Simulation summary

crystal & space group & system & theory & result \\
\hline
ordered CuIn$_{0.5}$Ga$_{0.5}$TeSe & C2 & holes & HSE06+SOC & highest power factor over relaxation time (300 K) 6.1 ×10¹⁰ W/(m K² s); highest power factor over relaxation time (600 K) 23 ×10¹⁰ W/(m K² s); highest power factor over relaxation time (900 K) 45 ×10¹⁰ W/(m K² s) \\
Na6CdCl8 & Fm-3m & interstitial H, in the growth that favours it most & r²SCAN with HSE06 band edges & formation energy with Fermi level at valence band top (charge +1) -0.87 eV; formation energy with Fermi level at valence band top (charge 0) 2.42 eV; formation energy with Fermi level at valence band top (charge -1) 6.28 eV \\